First-principles data

Calculations on Ba$_{3}$Fe$_{2}$O$_{5}$Br$_{2}$ (space group I2$_{1}$3) with r2SCAN+U yield a unit cell volume (Z = 4) of 1029 Å³.
With DFT-LDA, we obtain for KLaSTe (space group R3m) a unit cell volume (hexagonal axes, Z = 3) of 373.9 Å³.